Task: estimate the hybrid DFT (HSE06) result for monoclinic sodium bismuth tungstate (NaBiW₂O₈) (P2/c).
Answer: volume of the unit cell (Z = 2) 316.1 Å³

Q: What does DFT (r2SCAN) give for monoclinic As1 F9 Pb1 (C2/c)?
A: The volume of the unit cell is 659.1 Å³, the number of formula units Z is 4 and the volume per atom is 14.98 Å³.

Q: What does DFT-LDA give for rhombohedral As1 O3 Sc1 (R3m)?
A: The volume of the unit cell (hexagonal axes, 15 atoms) is 207.1 Å³ and the volume per atom is 13.81 Å³.

Task: estimate the MACE-MPA-0 (machine-learned potential) result for cubic Cr1 Ru3 (Pm3̄m).
Answer: volume of the unit cell 54.20 Å³ and number of atoms in the cell 4

Q: What does MACE-MPA-0 (machine-learned potential) give for hexagonal C2 Nb1 Ta1 (P6̄m2)?
A: The volume of the unit cell (4 atoms) is 52.24 Å³ and the volume per atom is 13.06 Å³.

Task: estimate the DFT (r2SCAN) result for rhombohedral magnesium orthotellurate (Mg₃TeO₆) (R3̄).
Answer: volume of the unit cell (hexagonal axes, Z = 6) 661.2 Å³

Task: estimate the DFT (PBEsol) result for rhombohedral Al2 Ba1 O6 Zr1 (R32).
Answer: volume of the unit cell (hexagonal axes) 324.8 Å³ and number of formula units Z 3

Q: What does DFT (r2SCAN) give for tetragonal La5 Na1 S8 (I4̄)?
A: The volume of the unit cell (Z = 2) is 671.0 Å³.

Q: What does PET-OMat-S (machine-learned potential) give for hexagonal Co1 Cu1 Ga6 (P6̄m2)?
A: The volume of the unit cell is 128.4 Å³ and the number of atoms in the cell is 8.

Task: estimate the DFT (r2SCAN) result for tetragonal Sb1 Si1 Ta1 (P4/nmm).
Answer: volume of the unit cell 109.1 Å³ and number of formula units Z 2

Q: What does rVV10 give for monoclinic Hf1 Se4 Ta1 (P2/m)?
A: The volume of the unit cell (Z = 1) is 144.6 Å³.

Task: estimate the DFT (r2SCAN) result for cubic Ba3 In1 O1 (Pm3̄m).
Answer: volume of the unit cell 166.8 Å³, number of formula units Z 1 and volume per atom 33.35 Å³